## La2Si2O7 [P21/c]
DFT (r2SCAN) results
crystallographic density Dx: 4.64 g/cm3
decomposition energy (negative if stable): 57 meV per atom
cohesive energy: 6.79 eV/atom
expt.: La2Si2O7 (monoclinic, P21/c): density = 4.85 g/cm³

## NaSr3RhO6 [R-3c, #167]
DFT (r2SCAN) results
modulus of the strontium nuclear quadrupole coupling e²Qq/h: 49.5 MHz
highest-frequency Sr NQR line: 8.14 MHz
zz component of the Rh electric-field-gradient tensor in its principal axis system: 13.5 ×10²¹ V/m²
EFG asymmetry (Rh): 0.14
zz component of the O electric-field-gradient tensor in its principal axis system: 9.16 ×10²¹ V/m²
EFG asymmetry (O): 0.34

## CaLaInSn [Pmmm]
DFT (r2SCAN) results
elastic shear modulus: 29.2 GPa
elastic modulus (E): 72.5 GPa
Poisson's ratio: 0.24
crystallographic density Dx: 5.81 g/cm3
bulk modulus: 46.3 GPa
universal anisotropy index (5G_V/GR + KV/KR − 6): 0.30

## Ce2IrPdGe4 [Amm2]
DFT (r2SCAN) results
ρλ along the worst axis: 53.6 ×10⁻¹⁶ Ω m²

## B6As [R-3m, #166], Sn atom occupying an As lattice site (Sn_As)
r2SCAN with HSE06 band edges results
remark: further charges may be stable
PL band width W(300 K) for electron capture by the 0 state: 0.32 eV

## KRhSe2 [P-3m1], (10-10) surface, 6.6 Å film
DFT-PBEsol results
surface electron affinity: 4.2 eV

## Sr3CaGe2 [Ibam]
DFT (r2SCAN) results
C11: 29.9 GPa
C12: 22.6 GPa
C13: 9.9 GPa
C22: 54.5 GPa
C23: 23.2 GPa
C33: 45.7 GPa

## P63/mmc WSe2(0001) on R-3m Bi2Se3(0001)
r2SCAN+rVV10 results
work of separation: 0.282 J m⁻²
shortest film–substrate distance: 3.48 Å

## glassy Se-As-Ge-Si (29 at.% As, 19 at.% Ge and 11 at.% Si, balance Se)
r2SCAN+rVV10 results
remark: a learned potential made the glass
electronic dielectric constant: 8.66
static permittivity εs: 12.3

## SrNiRhCu [R3m, #160]
DFT (r2SCAN) results
real part of the relative permittivity at 633 nm: -3.4
imaginary part of the dielectric function at 633 nm: 19

## Y2Au4ZnSi3 [P-4m2, #115]
DFT (r2SCAN) results
N_4d(EF) of Y in states/(eV·Y atom): 0.53
N_5d(EF) of Au in states/(eV·Au atom): 0.076
N_3d(EF) of Zn in states/(eV·Zn atom): 0.008
N_3p(EF) of Si in states/(eV·Si atom): 0.26

## Fm-3m Pd(111) on P63/mmc WS2(0001)
r2SCAN+rVV10 results
shortest film–substrate distance: 2.41 Å
interface dipole Δ: 0.457 eV